Simulation summary

1. orthorhombic lanthanum rhodium silicide (La3Rh4Si4) (Immm): r2SCAN absorption cross section per particle volume (C_abs/V) for a small sphere immersed in water, 400 to 700 nm 17 μm²/μm³, absorption cross section per particle volume (C_abs/V) for a small sphere immersed in water, 700 to 1350 nm 5.6 μm²/μm³
2. Mo4N3 (I4/mmm): r2SCAN net magnetization 0.00 μB/atom
3. rhombohedral barium hafnium oxide (Ba2Hf7O16) (R-3): PBE0 net magnetization 0.00 μB/atom
4. triclinic C8H14Cl4O5Sn2 (P-1): r2SCAN+rVV10 mean atoms-in-molecules (AIM) basin volume for Sn 13.4 Å3, mean atoms-in-molecules (AIM) basin volume for H 7.0 Å3, mean atoms-in-molecules (AIM) basin volume for C 9.3 Å3, mean atoms-in-molecules (AIM) basin volume for O 15.4 Å3, mean atoms-in-molecules (AIM) basin volume for Cl 30.0 Å3
5. rhombohedral SrAgTeI (R-3m): r2SCAN+rVV10 m_h* (ab plane) 0.80 m₀, hole effective mass along the c axis 34 m₀
6. hexagonal Ta4SbS7 (P-6m2), middle one of the dopant pairs: MACE-MPA-0 (machine-learned potential) (remark: doubtful: it includes the strain energy of another functional's geometry) energy of the pair relative to the two isolated defects 1.257 eV
7. rhombohedral potassium silver phosphide (K3Ag3P2) (R-3m): HSE06 computed E_g^dir 1.73 eV, computed energy gap including spin-orbit interaction 1.70 eV
8. tetragonal SrO2(001) grown on monoclinic MgWO4(110): r2SCAN+rVV10 work of separation 0.488 J m⁻², shortest interatomic distance across the interface 1.93 Å, interface dipole -0.805 eV
9. tetragonal intermetallic BaPt2ZnGa (I-4m2): r2SCAN L* value 76, CIELAB red-green coordinate a* 3, b* 5, metric chroma C*_ab 5
10. tetragonal copper tin germanide (Cu5SnGe) (P4/mmm): r2SCAN elastic tensor component C11 181 GPa, elastic tensor component C12 73.6 GPa, elastic tensor component C13 105 GPa, elastic tensor component C33 164 GPa, elastic tensor component C44 50.3 GPa, elastic tensor component C66 20.3 GPa
11. tetragonal silver cadmium oxide (Ag2CdO4) (I41/amd): r2SCAN atomic volume 14.4 Å³ per atom
12. tetragonal magnesium aluminum telluride (MgAl2Te4) (I-4): LAK (remark: doubtful: it includes the strain energy of another functional's geometry) formation enthalpy -0.64 eV atom⁻¹
13. tetragonal intermetallic NbCoAl5 (P4/mmm): r2SCAN product of resistivity and electron mean free path along the least favourable axis 21.6 ×10⁻¹⁶ Ω m²
14. hexagonal zirconium rhodium germanide (Zr6RhGe2) (P-62m): r2SCAN interband ε_2 at 3 eV 14, interband ε_2 at 5 eV 11
15. orthorhombic manganese tin sulfide (Mn2SnS4) (Cmmm), (110) slab, terminated by a half-occupied layer of Mn over 2 S, from the bulk band edges: r2SCAN valence band maximum below the vacuum level 4.56 eV
16. orthorhombic intermetallic TaCrGa (Imma): r2SCAN + SOC MCA constant 6.57 MJ/m³, E_MAE 1.8 meV per magnetic atom
17. amorphous Si73C14H13 at 2.281 g/cm³: r2SCAN+rVV10 (remark: a learned potential made the glass) hydrostatic pressure -1.4 GPa
18. rhombohedral yttrium gold aluminum germanide (YAuAl4Ge2) (R-3m): r2SCAN N(E_F) 0.18 per eV per atom
19. tetragonal Sr2SeTe (P4/mmm): PET-OMat-S (machine-learned potential) atomic volume 34.8 Å³ per atom
20. CdGeAsP (I212121): HSE06 computed bandgap energy 1.13 eV
21. AgH3NBr (P21/m), C substituting for N, 1 in 12: PBEsol substitution energy E_sub 2.96 eV
22. Si6CSn3Ge2 (C2): WC computed bandgap energy 0.00 eV
23. rhombohedral scandium zinc sulfide (Sc2ZnS) (R-3m), spin-orbit: if heavy: r2SCAN logarithmic average phonon frequency ω_log 11.2 meV, intrinsic London penetration depth from r²SCAN, with any correction for spin-orbit coupling 65 nm, ξ_0 (clean limit, r2SCAN + any SOC correction) 997 nm, λ × mean-squared phonon energy from r2SCAN (SOC correction included, if any) 167 meV²
24. triclinic intermetallic AuZn6Ga (P-1): r2SCAN number of electrons in occupied 5d states per Au atom 9.7, normalized first moment of the occupied Au 5d projected density of states about E_F -5.17 eV, number of electrons in occupied 3d states per Zn atom 10, normalized first moment of the occupied Zn 3d projected density of states about E_F -7.81 eV, number of electrons in occupied 4s states per Ga atom 1.6, normalized first moment of the occupied Ga 4s projected density of states about E_F -6.76 eV
25. cubic DyH2(110)/cubic FeS2(100) Schottky contact: r2SCAN+rVV10 with HSE06 band edges (remark: this method failed a lab check: a barrier's change between two metals on one substrate; 4f levels left out) Φ_Bn 0.31 eV, Φ_Bp 1.93 eV
26. monoclinic Hf3PtS2Se6 (P2/m): HSE06+D3 atomic volume 23.9 Å³ per atom
27. CaTi2Ir3 (P4/mmm): r2SCAN reflectivity at 450 nm 48 %, reflectivity at 550 nm 52 %, reflectivity at 633 nm 54 %, reflectivity at 650 nm 55 %
28. Co3C (Pnma): r2SCAN elastic tensor component C44 12.3 GPa, elastic tensor component C55 122 GPa, elastic tensor component C66 129 GPa
29. hexagonal RbICl2 (P63/mmc): PET-OMAD-S+D3(BJ) (machine-learned potential) lowest optical-branch frequency at the BZ center (negative for an imaginary mode) -36.79 cm-1
30. tetragonal intermetallic MgHf3Mn2 (P4/mmm): r2SCAN atomic volume 18.0 Å³ per atom
31. hexagonal yttrium hafnium germanide (Y3Hf2Ge3) (P63/mcm): r2SCAN mean energy for a set of vacant lattice sites 2.29 eV
32. cubic cobalt nickel nitride (Co3NiN) (Pm-3m): r2SCAN Co 3d projected DOS at the Fermi level (states/eV per Co atom) 1.06, Ni 3d projected DOS at the Fermi level (states/eV per Ni atom) 1.45, N 2p projected DOS at the Fermi level (states/eV per N atom) 0.15